Task: estimate the r2SCAN+rVV10 result for Rb2PtI5 (space group Cmmm).
Answer: Fermi-level DOS projected onto Pt 5d orbitals (per eV per Pt atom) 0.23 and Fermi-level DOS projected onto I 5p orbitals (per eV per I atom) 0.074

Q: What does r²SCAN give for Ti4VH10 (space group I4/m)?
A: The absorptive part of the interband relative permittivity at 3 eV is 10 and the absorptive part of the interband relative permittivity at 5 eV is 4.1.

Task: estimate the r²SCAN result for Ti3GeO8 (space group Cmmm).
Answer: net spin moment 0.00 Bohr magnetons per atom

Q: What does PET-OMat-S (machine-learned potential) give for Ge6SiC (space group P3m1) (-2.4% biaxial strain parallel to (0001))?
A: The ΔE vs. the undeformed cell is 12.14 meV per atom and the mean in-plane stress (negative in compression) is -4.068 GPa.

Task: estimate the r²SCAN result for Co2CrIn (space group Fm-3m).
Answer: nearest-neighbour bond length d(Co–Cr) 2.61 Å and nearest-neighbour bond length d(Co–In) 2.61 Å

Q: What does r²SCAN give for La4PdPt3Si4 (space group Cc)?
A: The density is 8.452 g/cm^3, the average nearest-neighbor distance is 2.694 Å, the lattice parameter along the a axis is 12.09 Å, the length of lattice vector b is 12.10 Å, the c-axis lattice parameter is 7.902 Å and the lattice parameter β (conventional cell) is 112.5 degrees.

Task: estimate the r2SCAN+rVV10 result for an orthorhombic SiSe2(010)/orthorhombic Al4CO4(010) junction.
Answer: work of separation 0.239 J m⁻², shortest film–substrate distance 2.63 Å and interface dipole barrier -0.699 eV

Q: What does r²SCAN give for RbAsF6 (rubidium hexafluoroarsenate) (space group R-3)?
A: The bulk modulus B is 18 GPa.

Task: estimate the MGGAC result for HfCuSi2 (space group P4/nmm) (-1.2% biaxial strain parallel to (001)).
Answer: average DOS within approximately ±0.2 eV of the Fermi level 0.355 states/eV per atom

Task: estimate the GGA-PBEsol result for Hf3Nb3Pt2 (space group Pmm2) (remark: without LO-TO splitting).
Answer: ω_max(Γ) 283 1/cm

Task: estimate the GGA-PBEsol result for Sr3PdAs4 (space group Immm) (+2.4% biaxial strain parallel to (001)).
Answer: volume per atom 27.1 Å³ per atom

Q: What does r2SCAN+rVV10 give for CsLuNiSe3 (space group P21/m)?
A: The absolute value of eQV_zz/h at the lutetium nucleus is 488 MHz, the position of the highest-frequency peak in the lutetium NQR spectrum is 104 MHz, the Ni-site V_zz is -4.65 ×10²¹ V/m², the electric field gradient asymmetry η at the nickel nucleus is 0.91, the absolute value of eQV_zz/h at the nickel nucleus is 18.2 MHz and the position of the highest-frequency peak in the nickel NQR spectrum is 10.3 MHz.

Q: What does r2SCAN + SOC give for VHBr4 (space group C2/c)?
A: The magnetic polarization J (spin only) is 0.14 T.

Task: estimate the r2SCAN+D3(BJ)-ATM result for C4H8N2O2Se (space group P-1) (+0.5% biaxial strain parallel to (010)).
Answer: harmonic mean of the directional hole effective masses 3.873 m_e

Task: estimate the HSE06 result for UCd2O5 (space group C2/c) (+1% biaxial strain parallel to (001)).
Answer: computed band gap 3.88 eV

Q: What does r²SCAN give for Al2SbO6 (space group P42/mnm)?
A: The wavelength of the dip in R(λ) is 510 nm and the R at the reflectance dip is 4 %.